Computed values

formula  symmetry  functional  result
ScZr$_{2}$Fe$_{3}$  P4/mmm, No. 123  DFT-r2SCAN  energy above the hull (EAH) 187 meV atom⁻¹; cohesive energy (E$_{coh}$) 4.88 eV per atom; DOS at E$_{F}$ 1.04 per eV per atom; bare Sommerfeld coefficient 14.76 mJ/(mol K²); density ρ 6.68 g cm⁻³
Co$_{5}$Si  Pmmn, No. 59  DFT-r2SCAN  energy above the hull (EAH) 72 meV atom⁻¹; cohesive energy (E$_{coh}$) 4.80 eV per atom; DOS at E$_{F}$ 0.67 per eV per atom; bare Sommerfeld coefficient 9.48 mJ/(mol K²); density ρ 8.25 g cm⁻³
SrNiScSe3  Cmcm  DFT-r2SCAN  energy above the hull (EAH) 65 meV atom⁻¹; cohesive energy (E$_{coh}$) 4.63 eV per atom; DOS at E$_{F}$ 0.25 per eV per atom; bare Sommerfeld coefficient 3.54 mJ/(mol K²); density ρ 5.28 g cm⁻³
Ba$_{2}$Zn$_{2}$Bi$_{3}$  Cmcm, No. 63  r²SCAN+rVV10  energy above the hull (EAH) 70 meV atom⁻¹; cohesive energy (E$_{coh}$) 2.84 eV per atom; DOS at E$_{F}$ 0.22 per eV per atom; bare Sommerfeld coefficient 3.64 mJ/(mol K²); density ρ 7.83 g cm⁻³; DFT+SOC formation energy -0.617 eV per atom